DFT results

compound & symmetry & functional & remark & net moment per formula unit [μB] \\
\hline
Pd$_{5}$BH$_{4}$ & R-3m, no. 166 & DFT (r2SCAN) & - & 0.00 \\
intermetallic TiW$_{2}$TaCo$_{8}$ & P3m1, no. 156 & DFT-PBEsol & another spin order may be lower & 1.89 \\
cesium magnesium zinc arsenide (Cs$_{10}$Mg$_{7}$Zn$_{3}$As$_{10}$) & C222, no. 21 & r2SCAN+rVV10 & - & 0.00 \\
NiO & Fm-3m & PBE0 & in its own antiferromagnetic order & 0.00 \\
α-BaAlF$_{5}$ & - & DFT (r2SCAN) & - & 0.00 \\
lithium copper oxide (Li$_{2}$CuO$_{2}$) & Immm, no. 71 & DFT-PBE & doubtful; other calculations of this phase find no net moment & 1.0 \\
potassium chromium chloride (K$_{2}$CrCl$_{4}$) & P2$_{1}$/c, no. 14 & DFT (r2SCAN) & - & 0.00 \\
cesium rubidium nickel oxide (CsRb$_{3}$Ni$_{2}$O$_{4}$) & Amm2, no. 38 & BEEF-vdW & another spin order may be lower & 4.0 \\